First-principles data

Formula, Space group, Case, Theory, Result
Sr3TiRuO7(101) surface, No. 107, "outermost layer a half-occupied layer of O, subsurface RuO, O and Sr and, on the other side, outermost layer a half-occupied layer of O, subsurface TiO, O and Sr", r2SCAN, average surface formation energy 1.25 J m-2; tensile surface stress averaged over both faces and all in-plane directions 0.9 N/m
CrTiMoO6(210) surface, No. 102, "outermost layer 3 O, subsurface CrTiMo and, on the other side, outermost layer 3 O, subsurface 3 O, CrTiMo and 3 O", r²SCAN+U, average surface formation energy 1.18 J m-2; offset of occupied surface levels above the VB edge 0.45 eV; tensile surface stress averaged over both faces and all in-plane directions 1.0 N/m